Calculated properties

BaNiGe2 (space group Cmcm)
functional: LDA
unit cell volume (16 atoms): 327.8 Å³

PdPt2PTe (space group P21/m)
functional: rMS-RPBEl
volume of the unit cell: 179.7 Å³
number of formula units Z: 2

Ag4BrCl3 (space group Pm-3m)
functional: PBE
cell volume V: 182.7 Å³
number of formula units Z: 1

YPd2Ge2 (space group I4/mmm)
functional: vdW-DF-C09
cell volume V (Z = 2): 180.6 Å³

HgS (space group R3m)
functional: vdW-DF-C09
unit-cell volume (hexagonal axes): 470.7 Å³
number of atoms in the cell: 18

NiAs-type TiSb
functional: r2SCAN
cell volume V: 88.20 Å³
number of atoms in the cell: 4
volume per atom: 22.05 Å³

β-SrBr2 (space group Fm-3m)
functional: r2SCAN
cell volume V (12 atoms): 406.7 Å³
volume per atom: 33.89 Å³

LaAcTa2O8 (space group I-4)
functional: r2SCAN
cell volume: 353.3 Å³
number of atoms in the cell: 24
volume per atom: 14.72 Å³

TiSnO2F4 (space group P-1)
functional: r2SCAN+rVV10
unit cell volume (Z = 2): 192.0 Å³

Bi2NiTcO6 (space group R3)
functional: r2SCAN+rVV10
conventional cell volume (hexagonal axes, 30 atoms): 370.8 Å³

Sc2SiGe (space group Amm2)
functional: PET-OMAD-S (machine-learned potential)
conventional cell volume: 144.6 Å³
number of formula units Z: 2

Pd2CuAl (space group I4/mmm)
functional: PBEsol
volume of the unit cell (8 atoms): 107.2 Å³
volume per atom: 13.40 Å³

antiperovskite Mn3RhN (space group Pm-3m)
functional: r2SCAN
volume of the unit cell: 60.55 Å³
number of atoms in the cell: 5

RuSi (space group Pnma)
functional: r2SCAN
cell volume V (Z = 4): 107.4 Å³
volume per atom: 13.43 Å³

SrC2 (space group C2/m)
functional: HSE06
unit cell volume: 232.9 Å³
number of formula units Z: 4
volume per atom: 19.41 Å³

Zr2NiSi2 (space group Immm)
functional: r2SCAN
cell volume (Z = 2): 159.4 Å³

CsCl-type TiAu
functional: r2SCAN
conventional cell volume: 34.58 Å³
number of atoms in the cell: 2

rock-salt LiBr
functional: BEEF-vdW
cell volume V (Z = 4): 167.7 Å³
volume per atom: 20.96 Å³

VCu2 (space group P6/mmm)
functional: LDA
unit cell volume (Z = 1): 34.33 Å³

Ti2TaMoSi4 (space group Pmm2)
functional: PBE
unit-cell volume: 121.4 Å³
number of formula units Z: 1

Ca3Nb4O14 (space group R-3m)
functional: r2SCAN
unit-cell volume (hexagonal axes, 63 atoms): 858.1 Å³

HfZr7C3N5 (space group Cm)
functional: r2SCAN
unit-cell volume (32 atoms): 395.9 Å³

BiInWSe5 (space group P3)
functional: r2SCAN+rVV10
volume of the unit cell (Z = 4): 835.8 Å³

BeCd2S3 (space group Cmc21)
functional: PET-OMAD-S+D3(BJ) (machine-learned potential)
cell volume: 477.5 Å³
number of atoms in the cell: 24

CaCuP2O7 (space group P21/c)
functional: PBE0
unit cell volume (Z = 4): 526.7 Å³

Cs2CrS3 (space group C2/m)
functional: r2SCAN
unit-cell volume: 814.3 Å³
number of formula units Z: 4

SrFeSO2 (space group P4/mmm)
functional: LDA
volume of the conventional unit cell (Z = 1): 67.07 Å³
volume per atom: 13.41 Å³

Al2B2P3Sb (space group P3m1)
functional: PET-OMAD-S (machine-learned potential)
unit cell volume: 132.5 Å³
number of atoms in the cell: 8
volume per atom: 16.57 Å³

LaNi2PN (space group Cmcm)
functional: HSE06
cell volume V: 272.0 Å³
number of atoms in the cell: 20

diamond cubic Si
functional: PBE
conventional cell volume (8 atoms): 163.5 Å³

LuCoC2 (space group Amm2)
functional: vdW-DF-cx
cell volume V: 89.04 Å³
number of formula units Z: 2

Pb2SnS3 (space group Pmmn)
functional: PET-MAD-S 1.6 (machine-learned potential)
unit cell volume: 318.8 Å³
number of formula units Z: 2